Computed values

## Na3HTe in Pm-3m
hybrid DFT (HSE06) results
cell volume (Z = 1): 105.6 Å³

## Mo3GaC2 in P63/mmc
DFT (r2SCAN) results
unit cell volume (Z = 2): 148.4 Å³

## Ba3Si4Se in R3c
DFT (r2SCAN) results
cell volume V (hexagonal axes, 48 atoms): 1534 Å³
volume per atom: 31.96 Å³

## Ga3AlAs2Sb2 in R3m
MACE-MPA-0 (machine-learned potential) results
volume of the unit cell (hexagonal axes): 642.7 Å³
number of formula units Z: 3

## pyrite-type plumbic oxide
SevenNet-l3i5 (machine-learned potential) results
unit-cell volume: 161.6 Å³
number of atoms in the cell: 12

## Sr2Pt6SnSi in C2/m
DFT (r2SCAN) results
volume of the conventional unit cell: 431.8 Å³
number of atoms in the cell: 20

## GaAl5As6 in Pmm2
DFT (r2SCAN) results
unit cell volume (Z = 1): 274.3 Å³

## phosphorus nitride imide in P212121
DFT (r2SCAN) results
cell volume V: 154.9 Å³
number of formula units Z: 4
volume per atom: 9.680 Å³